DFT results

Within PET-OMat-S (machine-learned potential), Cr5Ni (Cmmm) is found to have a conventional cell volume (Z = 2) of 137.7 Å³.
Ag6ZnSn (Amm2) was studied in r²SCAN, where its unit cell volume (16 atoms) equals 282.9 Å³.